DFT-r2SCAN gives Mg3Tm (space group #194) a volume of the conventional unit cell (Z = 2) of 194.1 Å³.

DFT-r2SCAN predicts that Cu2Ti3 (space group #139) has a volume of the conventional unit cell (10 atoms) of 147.3 Å³ and a volume per atom of 14.73 Å³.